| crystal | space group | system | functional | remark | result | measured |
|---|---|---|---|---|---|---|
| CaEr2S3 | P-3m1 | - | PBEsol | - | density of states N(E) averaged over approximately E_F ± 0.2 eV 2.475 states/eV per atom; spin polarization around the Fermi energy -93.63 %; highest spin magnetic moment among all atomic sites 2.342 Bohr magnetons | - |
| B2 MnPd | - | biaxially strained by -2.4% in the (001) plane | r²SCAN+SOC | not the ground state | density of states N(E) averaged over approximately E_F ± 0.2 eV 0.363 states/eV per atom; highest spin magnetic moment among all atomic sites 4.162 Bohr magnetons; highest atom-resolved orbital moment m_L in absolute value 0.028 Bohr magnetons | unstrained MnPd (P4/mmm): ordered moment = 4.4 μB (for Mn, neutron diffraction) |
| ZrTiSi | P4/nmm | (100) surface, 5.6 Å film | r2SCAN | - | density of states N(E) averaged over approximately E_F ± 0.2 eV 1.279 states/eV per atom | - |
| Bi2BrO4Tm | #123 | biaxially strained by +0.75% in the (001) plane | r2SCAN | - | density of states N(E) averaged over approximately E_F ± 0.2 eV 0.653 states/eV per atom; spin polarization around the Fermi energy -100 %; highest spin magnetic moment among all atomic sites 1.919 Bohr magnetons; strain energy E_s 1.488 meV per atom; average in-plane normal stress (+ tensile, − compressive) 1.781 GPa | - |
| AlTi | #227 | - | r²SCAN+SOC | - | density of states N(E) averaged over approximately E_F ± 0.2 eV 0.890 states/eV per atom; highest spin magnetic moment among all atomic sites 1.082 Bohr magnetons; highest atom-resolved orbital moment m_L in absolute value 0.010 Bohr magnetons | - |
| EuGe3Ni | #107 | - | r2SCAN | - | density of states N(E) averaged over approximately E_F ± 0.2 eV 0.501 states/eV per atom; spin polarization around the Fermi energy 37.14 %; highest spin magnetic moment among all atomic sites 6.801 Bohr magnetons | - |
| Fe5Pt4Ni | P4/mmm | -0.75% uniaxial strain along [001] | HSE06 | - | density of states N(E) averaged over approximately E_F ± 0.2 eV 0.357 states/eV per atom; spin polarization around the Fermi energy -44.27 %; highest spin magnetic moment among all atomic sites 3.523 Bohr magnetons; stress along the uniaxial loading direction (positive for tension) -1.496 GPa | - |
| GaNbZn2 | #123 | -2.25% [100] uniaxial strain | r2SCAN | - | density of states N(E) averaged over approximately E_F ± 0.2 eV 0.197 states/eV per atom; mean magnitude of the group velocity on the Fermi surface 7.984 10⁵ m/s; strain energy E_s 5.102 meV per atom; stress along the uniaxial loading direction (positive for tension) -4.637 GPa | - |